r2SCAN meta-GGA run on MnFeN2 (P4/mmm, No. 123) finished: unit cell volume (Z = 1) = 36.36 Å³
DFT (PBEsol) run on KAgSb (P63/mmc) finished: unit cell volume (Z = 2) = 191.2 Å³
r2SCAN+rVV10 run on In4Te2Se (Pnnm, No. 58) finished: cell volume (Z = 4) = 859.6 Å³
PET-OMat-S (machine-learned potential) run on L21 Ni2CuSb finished: unit cell volume (16 atoms) = 213.8 Å³
r2SCAN meta-GGA run on Y6Ni2Hg (Immm) finished: unit cell volume (Z = 4) = 908.3 Å³, volume per atom = 25.23 Å³
DFT-LDA run on Zr2Ir (I4/mcm) finished: volume of the conventional unit cell = 231.5 Å³, number of atoms in the cell = 12
WC run on Cr3Al (Pm-3n, No. 223) finished: unit cell volume (8 atoms) = 94.48 Å³
PET-OMAD-S (machine-learned potential) run on Sr2AgCuS4 (C2/m, No. 12) finished: cell volume V (16 atoms) = 372.5 Å³, volume per atom = 23.28 Å³
HSE06 hybrid DFT run on Gd12YCu3O24 (P-1, No. 2) finished: unit-cell volume (40 atoms) = 552.4 Å³
CHGNet 0.3.0 (machine-learned potential) run on NbW2Mo4 (C2/m, No. 12) finished: volume of the conventional unit cell (14 atoms) = 228.3 Å³
WC run on BaNiSi2 (R3m) finished: unit-cell volume (hexagonal axes, Z = 3) = 245.3 Å³
HSE06 hybrid DFT run on La3AlC (Pm-3m, No. 221) finished: unit cell volume = 142.4 Å³, number of formula units Z = 1
r2SCAN+SOC run on K2Cd (P6/mmm, No. 191) finished: unit cell volume = 127.6 Å³, number of atoms in the cell = 3
DFT-LDA run on BaPbHfZrO6 (Cm, No. 8) finished: volume of the conventional unit cell (Z = 2) = 277.4 Å³
r2SCAN+rVV10 run on Ba2AgInTe4 (I-42m, No. 121) finished: cell volume V = 526.4 Å³, number of formula units Z = 2
r2SCAN meta-GGA run on Mg2Cu6Si3 (Ibam) finished: cell volume V (Z = 4) = 591.4 Å³
vdW-DF3-opt2 run on rock-salt AgCl (Fm-3m) finished: unit cell volume (Z = 4) = 167.9 Å³
DFT (PBEsol) run on LaAu2Si2 (I4/mmm, No. 139) finished: volume of the conventional unit cell (10 atoms) = 192.0 Å³
r2SCAN meta-GGA run on Cs3RhO4 (I4/mmm, No. 139) finished: cell volume V (Z = 2) = 362.6 Å³, volume per atom = 22.66 Å³
PBEsol+D4 run on Au2SbCl (R3m) finished: conventional cell volume (hexagonal axes) = 290.4 Å³, number of formula units Z = 3
r2SCAN+rVV10 run on CoSnAl2 (Cmcm, No. 63) finished: cell volume V (16 atoms) = 252.1 Å³
r2SCAN meta-GGA run on Zr3Cu4Zn4 (Immm, No. 71) finished: unit cell volume (22 atoms) = 339.2 Å³
r2SCAN meta-GGA run on Bi7CuV8O32 (P1, No. 1) finished: volume of the conventional unit cell (Z = 1) = 636.0 Å³, volume per atom = 13.25 Å³
DFT (PBE) run on Be15Dy6Mn8 (R3m) finished: unit-cell volume (hexagonal axes, Z = 3) = 1164 Å³, volume per atom = 13.38 Å³